r2SCAN+rVV10 predicts that CdGaSbSe (#160) has a constant-volume heat capacity at 50 K of 40.4 J/(mol K), a constant-volume heat capacity at 100 K of 71.6 J/(mol K), a constant-volume heat capacity at 200 K of 90.8 J/(mol K), a constant-volume heat capacity at 298 K of 95.6 J/(mol K), a constant-volume heat capacity at 600 K of 98.8 J/(mol K) and a constant-volume heat capacity at 1000 K of 99.2 J/(mol K).
r2SCAN+U predicts that CuFeAlO<sub>4</sub> (#91) has a vibrational entropy at 50 K of 7.0 J/(mol K), a vibrational entropy at 100 K of 25.2 J/(mol K), a vibrational entropy at 200 K of 72.8 J/(mol K), a vibrational entropy at 298 K of 119.0 J/(mol K), a vibrational entropy at 600 K of 222.6 J/(mol K) and a vibrational entropy at 1000 K of 307.3 J/(mol K).
r²SCAN predicts that CoIrPt (I4mm) has an E_above_hull of 103 meV atom⁻¹, a cohesive energy of 5.83 eV/atom, a density of states at the Fermi level of 1.10 per eV per atom, a Sommerfeld parameter γ from the bare DOS at E<sub>F</sub> of 7.74 mJ/(mol K²), a D<sub>calc</sub> of 18.2 g/cc and a ΔE<sub>f</sub> with SOC of 0.006 eV/atom.
r²SCAN predicts that La3Cu2S6 (I4/mmm) has an E_above_hull of 86 meV atom⁻¹, a cohesive energy of 5.13 eV/atom, a density of states at the Fermi level of 0.09 per eV per atom, a Sommerfeld parameter γ from the bare DOS at E<sub>F</sub> of 2.4 mJ/(mol K²) and a D<sub>calc</sub> of 5.12 g/cc.
r²SCAN predicts that ScHf<sub>4</sub>NbSi<sub>4</sub> (#83) has an E_above_hull of 30 meV atom⁻¹, a cohesive energy of 6.28 eV/atom, a density of states at the Fermi level of 0.62 per eV per atom, a Sommerfeld parameter γ from the bare DOS at E<sub>F</sub> of 14.7 mJ/(mol K²), a D<sub>calc</sub> of 9.04 g/cc and a ΔE<sub>f</sub> with SOC of -0.822 eV/atom.
PET-OMAD-S (machine-learned potential) predicts that rock-salt PbS has an average linear thermal expansion coefficient at room temperature of 22.53 10⁻⁶/K, a heat-capacity-weighted average of the mode Grüneisen parameters at room temperature of 2.301, a heat capacity at constant pressure (300 K) of 50.72 J/(mol K) and an absolute entropy at 298.15 K of 92.42 J/(mol K). Experiment gives it a linear thermal expansion coefficient of 19 10⁻⁶/K (cubic, single crystal), a Grüneisen parameter of 1.98 (polycrystal, 320 K), a heat capacity of 47.8 J/(mol K) (NaCl type, 300 K) and a standard entropy of 91.3 J/(mol K) (cubic, 298 K).
r²SCAN gives Mg2ZrZn (Pmmm) an E_above_hull of 80 meV atom⁻¹, a cohesive energy of 2.73 eV/atom, a density of states at the Fermi level of 0.46 per eV per atom, a Sommerfeld parameter γ from the bare DOS at E<sub>F</sub> of 4.32 mJ/(mol K²) and a D<sub>calc</sub> of 4.34 g/cc.
r²SCAN predicts that Ca<sub>2</sub>Ir<sub>5</sub>B<sub>4</sub> (#69) has an E_above_hull of 10 meV atom⁻¹, a cohesive energy of 6.58 eV/atom, a density of states at the Fermi level of 0.36 per eV per atom, a Sommerfeld parameter γ from the bare DOS at E<sub>F</sub> of 9.3 mJ/(mol K²), a D<sub>calc</sub> of 11.84 g/cc and a ΔE<sub>f</sub> with SOC of -0.692 eV/atom.
PBEsol+DMFT predicts that TaCoNiGa (F-43m) has a Sommerfeld parameter γ of 13.216 mJ/(mol K²).
r²SCAN gives TmRu<sub>2</sub>Si<sub>2</sub> (#139) an E_above_hull of 0.0 meV atom⁻¹, a density of states at the Fermi level of 0.43 per eV per atom, a Sommerfeld parameter γ from the bare DOS at E<sub>F</sub> of 5.05 mJ/(mol K²) and a D<sub>calc</sub> of 8.75 g/cc.
r2SCAN+rVV10 gives SrNiSb (#12) an E_above_hull of 81 meV atom⁻¹, a cohesive energy of 3.92 eV/atom, a density of states at the Fermi level of 0.66 per eV per atom, a Sommerfeld parameter γ from the bare DOS at E<sub>F</sub> of 4.65 mJ/(mol K²), a D<sub>calc</sub> of 5.92 g/cc and a ΔE<sub>f</sub> with SOC of -0.707 eV/atom.
PBEsol+DMFT at 600 K with a fixed double counting gives CoPb2 (I4/mcm) a magnetic-ion contribution to the states at the poorer edge of the DMFT gap (0 if there is no gap or a wide band sets it) of 0.00 % and an electronic heat capacity coefficient by DMFT of 13.26 mJ/(mol K²).
r²SCAN gives Ti6RhP2 (P-62m) an E_above_hull of 102 meV atom⁻¹, a cohesive energy of 5.38 eV/atom, a density of states at the Fermi level of 0.89 per eV per atom, a Sommerfeld parameter γ from the bare DOS at E<sub>F</sub> of 18.90 mJ/(mol K²) and a D<sub>calc</sub> of 5.47 g/cc.
r²SCAN gives RuSbTe (Pmn21) an E_above_hull of 92 meV atom⁻¹, a cohesive energy of 3.99 eV/atom, a density of states at the Fermi level of 0.48 per eV per atom, a Sommerfeld parameter γ from the bare DOS at E<sub>F</sub> of 3.36 mJ/(mol K²), a D<sub>calc</sub> of 8.58 g/cc and a ΔE<sub>f</sub> with SOC of -0.281 eV/atom. Experimentally, RuSbTe (arsenopyrite type, P21/c) has a density of 8.87 g/cm³ (298 K, X-ray density).
r²SCAN gives NbFeNiRu (#47) an E_above_hull of 70 meV atom⁻¹, a cohesive energy of 5.67 eV/atom, a density of states at the Fermi level of 0.50 per eV per atom, a Sommerfeld parameter γ from the bare DOS at E<sub>F</sub> of 4.72 mJ/(mol K²) and a D<sub>calc</sub> of 9.59 g/cc.
a learned potential, harmonic, on a structure that the potential relaxed and DFT didn't gives ScZr<sub>3</sub>MoTc<sub>7</sub> (#156) a MLIP ratio of the top to the bottom of the first phonon gap (1 if gapless) of 1, a ZPE (MLIP) of 31.0 meV atom⁻¹ and a vibrational contribution to the entropy at T = 298 K (ML potential) of 391 J/(mol K).
r²SCAN predicts that B2 ScRu has an average linear thermal expansion coefficient at room temperature of 8.659 10⁻⁶/K, a heat-capacity-weighted average of the mode Grüneisen parameters at room temperature of 1.627, a heat capacity at constant pressure (300 K) of 48.46 J/(mol K) and an absolute entropy at 298.15 K of 63.34 J/(mol K).
r²SCAN gives NbV<sub>2</sub>In (#123) an E_above_hull of 53 meV atom⁻¹, a cohesive energy of 4.64 eV/atom, a density of states at the Fermi level of 0.44 per eV per atom, a Sommerfeld parameter γ from the bare DOS at E<sub>F</sub> of 4.16 mJ/(mol K²) and a D<sub>calc</sub> of 7.46 g/cc.
r²SCAN predicts that Mn<sub>2</sub>Pd<sub>5</sub>Sn (#55) has an E_above_hull of 3 meV atom⁻¹, a cohesive energy of 4.30 eV/atom, a density of states at the Fermi level of 0.20 per eV per atom, a Sommerfeld parameter γ from the bare DOS at E<sub>F</sub> of 3.84 mJ/(mol K²), a D<sub>calc</sub> of 10.14 g/cc and a ΔE<sub>f</sub> with SOC of -0.515 eV/atom.
PBEsol predicts that B2 CaPd has an average linear thermal expansion coefficient at room temperature of 18.34 10⁻⁶/K, a heat-capacity-weighted average of the mode Grüneisen parameters at room temperature of 1.794, a heat capacity at constant pressure (300 K) of 50.08 J/(mol K) and an absolute entropy at 298.15 K of 84.04 J/(mol K).
r²SCAN predicts that TiNiAs<sub>2</sub> (#62) has an E_above_hull of 41 meV atom⁻¹, a cohesive energy of 4.42 eV/atom, a density of states at the Fermi level of 0.49 per eV per atom, a Sommerfeld parameter γ from the bare DOS at E<sub>F</sub> of 4.68 mJ/(mol K²) and a D<sub>calc</sub> of 7.07 g/cc.
PBEsol+DMFT predicts that Hf<sub>2</sub>CoN (#63) (ε = -2.4% along [010], all other strain components zero) has a Sommerfeld parameter γ of 7.672 mJ/(mol K²).
r²SCAN gives Pt<sub>4</sub>AgB (#15) an E_above_hull of 73 meV atom⁻¹, a cohesive energy of 5.44 eV/atom, a density of states at the Fermi level of 0.36 per eV per atom, a Sommerfeld parameter γ from the bare DOS at E<sub>F</sub> of 5.10 mJ/(mol K²), a D<sub>calc</sub> of 17.09 g/cc and a ΔE<sub>f</sub> with SOC of -0.112 eV/atom.
r²SCAN predicts that MgHf<sub>3</sub>Fe<sub>8</sub> (#160) has an E_above_hull of 43 meV atom⁻¹, a cohesive energy of 4.99 eV/atom, a density of states at the Fermi level of 0.60 per eV per atom, a Sommerfeld parameter γ from the bare DOS at E<sub>F</sub> of 16.9 mJ/(mol K²), a D<sub>calc</sub> of 9.76 g/cc and a ΔE<sub>f</sub> with SOC of -0.154 eV/atom.